Compound	Space group	Method	n(E ⊥ c) at 589 nm	Refractive index n in the crystallographic c direction at λ = 589 nm
C₈H₉F₈N₄NiP	P4/nmm	r2SCAN+rVV10 shifted to the HSE06 gap	1.65	1.73